| formula | space group | theory | result |
|---|---|---|---|
| HgGeS | P3m1 | rev-vdW-DF2 | volume of the conventional unit cell (3 atoms) 76.83 Å³ |
| sodium manganese dioxide | I41/a | DFT-PBE | volume of the conventional unit cell (32 atoms) 353.6 Å³ |
| InGaAs2 | Cm | DFT-PBEsol | volume of the conventional unit cell (24 atoms) 610.5 Å³ |
| YCoGa2 | Cmcm | DFT-r2SCAN | volume of the conventional unit cell 274.1 Å³; number of atoms in the cell 16 |
| SbPO4 | P21/m | vdW-DF-cx | volume of the conventional unit cell 161.5 Å³; number of atoms in the cell 12 |
| manganese dioxide | Pnnm | MACE-MPA-0 (machine-learned potential) | volume of the conventional unit cell (6 atoms) 58.70 Å³; volume per atom 9.783 Å³ |
| bismuth oxyselenide | I4/mmm | DFT-PBEsol | volume of the conventional unit cell (Z = 2) 182.3 Å³; volume per atom 18.23 Å³ |
| TaZn2 | Fd-3m | revPBE | volume of the conventional unit cell (24 atoms) 365.9 Å³ |
| In2PAs | P3m1 | DFT-PBE | volume of the conventional unit cell 113.0 Å³; number of atoms in the cell 4 |
| Ge13Si3 | R3m | DFT-PBEsol | volume of the conventional unit cell (hexagonal axes) 1066 Å³; number of atoms in the cell 48 |
| Ba2MgFeO6 | Fm-3m | r2SCAN+U | volume of the conventional unit cell 507.2 Å³; number of atoms in the cell 40 |
| KPb2 | Fd-3m | DFT-PBE | volume of the conventional unit cell (Z = 8) 888.7 Å³ |
| W4Si3 | I4/mcm | DFT-r2SCAN | volume of the conventional unit cell (Z = 8) 789.6 Å³ |
| RhO2 | Pa-3 | MACE-MPA-0 (machine-learned potential) | volume of the conventional unit cell (12 atoms) 120.2 Å³ |
| SnSi7 | Cmcm | r2SCAN+rVV10 | volume of the conventional unit cell 686.1 Å³; number of formula units Z 4 |
| Mn2Co3Al | Cmmm | MACE-MPA-0 (machine-learned potential) | volume of the conventional unit cell 141.6 Å³; number of atoms in the cell 12; volume per atom 11.80 Å³ |
| AgCuMnO3 | Pnna | PBE+U | volume of the conventional unit cell (24 atoms) 290.2 Å³ |
| Ag2HfBr4Cl2 | C2/m | r2SCAN+D3(BJ) | volume of the conventional unit cell 498.2 Å³; number of atoms in the cell 18 |
| zircon-type ScAsO4 | I41/amd | DFT-PBEsol | volume of the conventional unit cell (Z = 4) 278.5 Å³ |
| Co2NiSi3P6 | C2 | DFT-PBEsol | volume of the conventional unit cell 392.1 Å³; number of atoms in the cell 24 |
| lutetium(III) selenide | C2/c | SevenNet-l3i5+D3(BJ) (machine-learned potential) | volume of the conventional unit cell 519.7 Å³; number of formula units Z 4; volume per atom 25.99 Å³ |
| Al2Ga3NP4 | C2 | DFT-PBEsol | volume of the conventional unit cell 358.1 Å³; number of formula units Z 2 |
| SbGa2Al4P7 | Imm2 | DFT-r2SCAN | volume of the conventional unit cell (28 atoms) 607.4 Å³; volume per atom 21.69 Å³ |
| Pt3CuZn | C2/c | DFT-r2SCAN | volume of the conventional unit cell (20 atoms) 284.2 Å³ |